First-principles data

Calculations on Li2ZrN2 [#164] with DFT-HSE06 yield a theoretical Eg^dir of 3.59 eV, a theoretical band-gap energy (incl. SOC) of 2.80 eV, a density of 4.42 g cm⁻³ and an energy above the lowest-energy combination of other phases of -115 meV/atom. With DFT-HSE06, we obtain for Ba7SiO4(BO3)3Br [#186] a theoretical Eg^dir of 6.02 eV and a theoretical band-gap energy (incl. SOC) of 6.01 eV. Calculations on KYb(BH4)4 [C2/c] with DFT-r2SCAN yield a theoretical Eg^dir of 0.91 eV and a theoretical band-gap energy (incl. SOC) of 0.72 eV. With DFT-HSE06, we obtain for Zn2P2S7 [#5] a theoretical Eg^dir of 3.53 eV and a theoretical band-gap energy (incl. SOC) of 3.40 eV. With DFT-HSE06, we obtain for β-RuP4 a theoretical Eg^dir of 2.13 eV and a theoretical band-gap energy (incl. SOC) of 1.92 eV. Experimentally, it has a band gap of 0.64 eV (h, triclinic, powder, 400 to 550 K, thermal gap, twice the resistivity activation energy, resistivity vs temperature). Calculations on Mn2FeCr3O8 [R-3m] with DFT-HSE06 yield a theoretical Eg^dir of 3.05 eV. With r2SCAN+rVV10, we obtain for C13H9NO2 [#4] a theoretical Eg^dir of 2.94 eV. Calculations on 2H-LiNbSe2 with DFT-HSE06 yield a theoretical Eg^dir of 1.66 eV and a theoretical band-gap energy (incl. SOC) of 1.00 eV. With DFT-HSE06, we obtain for Y2(SO4)3 [R-3c] a theoretical Eg^dir of 7.79 eV and a theoretical band-gap energy (incl. SOC) of 7.79 eV. With DFT-HSE06, we obtain for CaMo2O4 [#2] a theoretical Eg^dir of 1.97 eV, a density of 5.85 g cm⁻³ and an energy above the lowest-energy combination of other phases of -6 meV/atom. Calculations on C18H13FO2 [#4] with DFT-HSE06 yield a theoretical Eg^dir of 2.84 eV and a theoretical band-gap energy (incl. SOC) of 2.84 eV. With DFT-HSE06, we obtain for In2SeS2 [#166] a theoretical Eg^dir of 1.46 eV and a theoretical band-gap energy (incl. SOC) of 1.12 eV. Calculations on RbAsF6 [#148] with DFT-r2SCAN yield a theoretical Eg^dir of 6.65 eV. Calculations on Hg2CdO2(SO4) [P-1] with DFT-r2SCAN yield a theoretical Eg^dir of 2.07 eV and a theoretical band-gap energy (incl. SOC) of 1.93 eV. With r2SCANh, we obtain for Ag2VI3O11 [Pbca] a theoretical Eg^dir of 2.02 eV. Calculations on ZnGa2GeAs4 [#82] with DFT-HSE06 yield a theoretical Eg^dir of 0.95 eV.